Simulation summary

[r²SCAN with HSE06 band edges] LaPt5/O-terminated diamond(100) stack (remark: this method failed its lab check): n-type barrier height = 3.79 eV, p-type barrier height = 1.51 eV
[r²SCAN+rVV10 with HSE06 band edges] Sb2Se3(100) contacted by ZrRh3(100) (remark: this method failed a lab check: a barrier's change between two metals on one substrate): n-type barrier height = 1.10 eV, p-type barrier height = 0.24 eV
[r²SCAN with HSE06 band edges] ScPt/ZnSe(110) stack (remark: this method failed its lab check): n-type barrier height = 0.95 eV, p-type barrier height = 1.34 eV
[r²SCAN+rVV10 with HSE06 band edges] 1L MoSSe (S side down)/Ti3C2Cl2 interface (remark: this method failed a lab check: a barrier's change between two contacts, against spectra): n-type barrier height = 0.321 eV, p-type barrier height = 1.63 eV
[r²SCAN+rVV10 with HSE06 band edges] BaSe3(100) contacted by HfH2(101) (remark: this method failed a lab check: a barrier's change between two metals on one substrate): n-type barrier height = 1.54 eV, p-type barrier height = 0.31 eV
[r²SCAN with HSE06 band edges] PdCoO2/ZnTe(001) stack (remark: this method failed a lab check: a barrier's change between two contacts on one III–V crystal; this method failed a lab check: a barrier's change between two nitrides or other such compounds on Si or Ge): n-type barrier height = 1.73 eV, p-type barrier height = 0.225 eV
[r²SCAN+rVV10 with HSE06 band edges] Fd-3m LaRu2(110) on I-42d CuBS2(101) (remark: this method failed a lab check: a barrier's change between two metals on one substrate): n-type barrier height = 1.53 eV, p-type barrier height = 1.20 eV
[r²SCAN with HSE06 band edges] TiGa3/4H-SiC(000-1) stack (remark: this method failed its lab check): n-type barrier height = 1.32 eV, p-type barrier height = 1.81 eV